Simulation summary

[PBEsol+SOC] Pr2CaS3 in P-3m1, #164 (remark: another spin order may be lower): net magnetic moment = 4.71 μB per formula unit
[r²SCAN] AgBa2O3 in Immm, #71: net magnetic moment = 0.00 μB per formula unit
[HSE06] Hf2FePd9 in P-3m1 (remark: not the ground state): net magnetic moment = 4.61 μB per formula unit
[r²SCAN] GaRhCoMn in F-43m, #216: net magnetic moment = 0.00 μB per formula unit
[r²SCAN] BaMg2Cl6 in P-31m: net magnetic moment = 0.00 μB per formula unit
[r²SCAN] Zn3Rh8Si5 in Pm, #6: net magnetic moment = 0.00 μB per formula unit
[r²SCAN] NbO2Cl in P4/n, #85: net magnetic moment = 0.00 μB per formula unit
[PBE] H6Si2O in I4_1md, #109: net magnetic moment = 0.00 μB per formula unit